[r2SCAN] CsSiF5 (Imm2): field gradient Vzz (Cs) = -4.50 ×10²¹ V/m², field gradient's asymmetry (Cs) = 0.52, quadrupole coupling size (Cs) = 0.373 MHz, highest NQR line (Cs) = 0.078 MHz, field gradient Vzz (Si) = 2.11 ×10²¹ V/m², field gradient's asymmetry (Si) = 0.88
[r2SCAN] Rh2CoAl (P4/mmm): field gradient Vzz (Rh) = 2.13 ×10²¹ V/m², field gradient's asymmetry (Rh) = 0.00, field gradient Vzz (Co) = 7.22 ×10²¹ V/m², field gradient's asymmetry (Co) = 0.00, quadrupole coupling size (Co) = 73.3 MHz, highest NQR line (Co) = 15.7 MHz
[r2SCAN] intermetallic NbRuRhIr (#47): field gradient Vzz (Rh) = -1.98 ×10²¹ V/m², field gradient's asymmetry (Rh) = 0.38
[r2SCAN] intermetallic Ba2Ir3AgSn4 (#115): field gradient Vzz (Ba) = 4.03 ×10²¹ V/m², field gradient's asymmetry (Ba) = 0.70, quadrupole coupling size (Ba) = 23.0 MHz, highest NQR line (Ba) = 12.4 MHz, field gradient Vzz (Ag) = 7.23 ×10²¹ V/m², field gradient's asymmetry (Ag) = 0.00
[r2SCAN] Na2LiP3O9·4H2O (P-1): field gradient Vzz (Li) = -0.043 ×10²¹ V/m², field gradient's asymmetry (Li) = 0.66, quadrupole coupling size (Li) = 0.041 MHz, highest NQR line (Li) = 0.022 MHz
[r2SCAN] Au3Zn2Ga2 (C2/m): field gradient Vzz (Zn) = 3.79 ×10²¹ V/m², field gradient's asymmetry (Zn) = 0.89, quadrupole coupling size (Zn) = 11.2 MHz, highest NQR line (Zn) = 3.01 MHz, field gradient Vzz (Ga) = -3.14 ×10²¹ V/m², field gradient's asymmetry (Ga) = 0.59
[r2SCAN] intermetallic TiIn (#123): field gradient Vzz (Ti) = -3.26 ×10²¹ V/m², field gradient's asymmetry (Ti) = 0.32, quadrupole coupling size (Ti) = 19.4 MHz, highest NQR line (Ti) = 4.12 MHz, field gradient Vzz (In) = -13.0 ×10²¹ V/m², field gradient's asymmetry (In) = 0.20
[r2SCAN+rVV10] NH4CdPO4·H2O (Pnma): field gradient Vzz (P) = -1.85 ×10²¹ V/m², field gradient's asymmetry (P) = 0.88
[r2SCAN] plutonium silicide (PuSi) (#62): field gradient Vzz (Si) = -3.01 ×10²¹ V/m², field gradient's asymmetry (Si) = 0.69
[r2SCAN] intermetallic Ca2MgIr2 (#71): field gradient Vzz (Ca) = -3.11 ×10²¹ V/m², field gradient's asymmetry (Ca) = 0.79, quadrupole coupling size (Ca) = 3.07 MHz, highest NQR line (Ca) = 0.614 MHz, field gradient Vzz (Mg) = 3.28 ×10²¹ V/m², field gradient's asymmetry (Mg) = 0.85
[r2SCAN] Pd2Sc7SeTe (#44): field gradient Vzz (Te) = -8.92 ×10²¹ V/m², field gradient's asymmetry (Te) = 0.36, field gradient Vzz (Se) = 0.94 ×10²¹ V/m², field gradient's asymmetry (Se) = 0.11
[r2SCAN] Zn2AlAsO6 (C2/c): field gradient Vzz (Zn) = -2.98 ×10²¹ V/m², field gradient's asymmetry (Zn) = 0.41, quadrupole coupling size (Zn) = 8.80 MHz, highest NQR line (Zn) = 2.56 MHz, field gradient Vzz (Al) = 1.87 ×10²¹ V/m², field gradient's asymmetry (Al) = 0.03
[r2SCAN+rVV10] Y8GeSb5 (I-4): field gradient Vzz (Ge) = 6.25 ×10²¹ V/m², field gradient's asymmetry (Ge) = 0.00, quadrupole coupling size (Ge) = 29.6 MHz, highest NQR line (Ge) = 4.93 MHz
[r2SCAN] intermetallic RhCuZn2 (#123): field gradient Vzz (Zn) = 4.96 ×10²¹ V/m², field gradient's asymmetry (Zn) = 0.08, quadrupole coupling size (Zn) = 14.6 MHz, highest NQR line (Zn) = 4.38 MHz
[r2SCAN] TlAu(IO3)4 (C2): field gradient Vzz (Tl) = 6.11 ×10²¹ V/m², field gradient's asymmetry (Tl) = 0.48
[r2SCAN] intermetallic V3Mo2Cr2 (#12): field gradient Vzz (Mo) = 0.71 ×10²¹ V/m², field gradient's asymmetry (Mo) = 0.42, quadrupole coupling size (Mo) = 0.380 MHz, highest NQR line (Mo) = 0.110 MHz, field gradient Vzz (Cr) = 1.09 ×10²¹ V/m², field gradient's asymmetry (Cr) = 0.37